## La2ZnGa4Al3 (P-4m2)
DFT (r2SCAN) results
states at the Fermi level: 0.28 per eV per atom

## Pd6ZnAl (Cmmm)
DFT (r2SCAN) results
states at the Fermi level: 0.53 per eV per atom

## Sr2Zn5Sn3 (Ibam)
DFT (r2SCAN) results
states at the Fermi level: 0.27 per eV per atom

## Ce2ReC2 (Pnma)
DFT (r2SCAN) results
states at the Fermi level: 0.93 per eV per atom

## ZrTaOs (Imma)
DFT (r2SCAN) results
states at the Fermi level: 0.73 per eV per atom

## Ta14Al (P4_2/mnm)
DFT (r2SCAN) results
states at the Fermi level: 0.70 per eV per atom

## Ta3WRu2 (P4/mmm)
DFT (r2SCAN) results
states at the Fermi level: 0.54 per eV per atom

## Sr2CuOsO6 (I4/m)
r2SCAN+U results
states at the Fermi level: 0.42 per eV per atom

## ordered In0.8Ga0.2Sn (Cmmm)
DFT (r2SCAN) results
states at the Fermi level: 0.50 per eV per atom

## Y4GaSnO (Cmcm)
DFT (r2SCAN) results
states at the Fermi level: 0.63 per eV per atom

## Ca2Pt3Ge5 (Ibam)
DFT (r2SCAN) results
states at the Fermi level: 0.31 per eV per atom

## Ca3NbO6 (R-3)
DFT (r2SCAN) results
states at the Fermi level: 0.75 per eV per atom